r²SCAN predicts that rhombohedral Ba3Au2 (R-3, #148) (remark: another defect is cheaper) has an E_form of the lowest-energy stoichiometric antisite pair of 1.43 eV.
r²SCAN predicts that orthorhombic La6Cu5Sb8 (P2221, #17) (elements: metals) has an E_form of the lowest-energy stoichiometric antisite pair of 2.33 eV.
r²SCAN predicts that hexagonal Sc3Sn (P63/mmc, #194) has an E_form of the lowest-energy stoichiometric antisite pair of 2.12 eV.
r²SCAN predicts that rhombohedral CdAl4Sb4S (R3m, #160) has an E_form of the lowest-energy stoichiometric antisite pair of 0.70 eV.